Calculated properties

BeZn₄S₅ (I-4m2) (-1.2% biaxial strain parallel to (001)) was studied in PET-OMAD-S+D3(BJ) (machine-learned potential), where its lowest ω_opt(Γ) (< 0 if imaginary) equals 69.57 1/cm.
Within Stillinger-Weber (force field), Cd3ZnSTe3 (R3m) is found to have a lowest ω_opt(Γ) (< 0 if imaginary) of 37.86 1/cm.
YNiAuZn (R3m) was studied in hybrid DFT (HSE06), where its lowest ω_opt(Γ) (< 0 if imaginary) equals 88.79 1/cm.
Within hybrid DFT (HSE06), monoclinic wolframite-type CuWO4 (P2/c) (+1% biaxial strain in the (010) plane) (remark: not the ground state) is found to have a lowest ω_opt(Γ) (< 0 if imaginary) of 85.42 1/cm.
SrZn2PtGe (I4mm) was studied in PET-OMat-S (machine-learned potential), where its lowest ω_opt(Γ) (< 0 if imaginary) equals 73.19 1/cm.
Ba₃Sb₂O₈ (R-3m) (+2.4% biaxial strain parallel to (0001)) was studied in DFT-PBEsol, where its lowest ω_opt(Γ) (< 0 if imaginary) equals -61.44 1/cm.
Within r²SCAN+D3(BJ)-ATM, Ca₄AsSeSCl (I-4m2) is found to have a lowest ω_opt(Γ) (< 0 if imaginary) of 94.87 1/cm, a mean high-frequency relative permittivity of 5.311 and a static refractive index n(0) averaged over directions of 2.305.
L12 PtAu3 (Pm-3m) was studied in DFT-PBEsol, where its lowest ω_opt(Γ) (< 0 if imaginary) equals 95.97 1/cm, its e-ph coupling constant equals 0.169 and its average distance an electron travels between collisions at 300 K equals 26.80 nm.
Within DFT (r2SCAN), ScBiSbInO₆ (R3) (P = 2 GPa) is found to have a lowest ω_opt(Γ) (< 0 if imaginary) of 77.51 1/cm, a mean high-frequency relative permittivity of 4.866, a static refractive index n(0) averaged over directions of 2.206 and a birefringence (n_e − n_o) of -0.096.
Within DFT (r2SCAN), WAlO₄ (C2/m) (under +1.5% shear between [100] and [010]) is found to have a lowest ω_opt(Γ) (< 0 if imaginary) of 157.9 1/cm.
Co5Al (P-62m) was studied in DFT (r2SCAN) (remark: doubtful), where its lowest ω_opt(Γ) (< 0 if imaginary) equals 131.6 1/cm.
Within DFT-PBEsol, BaAu₂Sn (R-3m) is found to have a lowest ω_opt(Γ) (< 0 if imaginary) of 58.09 1/cm.
Within r²SCAN+D3(BJ), Sb6S3Se2Te4 (Cm) (at 4.5 GPa) is found to have a lowest ω_opt(Γ) (< 0 if imaginary) of 37.74 1/cm.
Within DFT (r2SCAN), A15 V₃Sn (-0.5% biaxial strain parallel to (001)) is found to have a lowest ω_opt(Γ) (< 0 if imaginary) of 94.05 1/cm.
HgGa₄Sb₄Te (R3m) (uniaxially strained by -2% along [11-20]) was studied in DFT (r2SCAN) (remark: doubtful: differences from other cells or methods may come from unequal k-meshes, smearings or other settings), where its lowest ω_opt(Γ) (< 0 if imaginary) equals 20.20 1/cm.
Within MACE-MPA-0 (machine-learned potential), Lu₂Mn₃NiSi₄ (C222) is found to have a lowest ω_opt(Γ) (< 0 if imaginary) of 82.55 1/cm.
Within hybrid DFT (HSE06), HfMg5 (Cmmm) is found to have a lowest ω_opt(Γ) (< 0 if imaginary) of 142.3 1/cm.
Within hybrid DFT (HSE06), NaCrTiS₄ (Cm) (P = 10 GPa) is found to have a lowest ω_opt(Γ) (< 0 if imaginary) of 113.0 1/cm.
Within DFT (r2SCAN), LiKAl₂S₄ (I-4) is found to have a lowest ω_opt(Γ) (< 0 if imaginary) of 96.68 1/cm, a mean high-frequency relative permittivity of 3.889, a static refractive index n(0) averaged over directions of 1.972 and a birefringence (n_e − n_o) of -0.035.
SrIn2PbCl6 (R3) was studied in DFT (r2SCAN), where its lowest ω_opt(Γ) (< 0 if imaginary) equals 33.65 1/cm.
Within PET-OMAD-S (machine-learned potential), K₂YBiS₄ (P2/m) (ε = +2.25% along [100], all other strain components zero) is found to have a lowest ω_opt(Γ) (< 0 if imaginary) of 58.19 1/cm.
Within DFT-PBEsol, IrNiIn₄ (P4/mmm) is found to have a lowest ω_opt(Γ) (< 0 if imaginary) of 85.98 1/cm.
MgZnSi₂N₄ (I-4) was studied in DFT-PBEsol, where its lowest ω_opt(Γ) (< 0 if imaginary) equals 203.8 1/cm, its average κ_L at 300 K equals 38.19 W/mK, its in-plane (⊥ c) lattice thermal conductivity at 300 K equals 38.59 W/mK, its c-axis lattice thermal conductivity at 300 K equals 37.37 W/mK and its direction-averaged lattice contribution to the thermal conductivity at 300 K with every element isotopically pure equals 40.44 W/mK.
In₇N₃As₃Sb (Imm2) (uniaxially strained by -2.4% along [001]) was studied in PET-OMAD-S (machine-learned potential), where its lowest ω_opt(Γ) (< 0 if imaginary) equals 29.60 1/cm.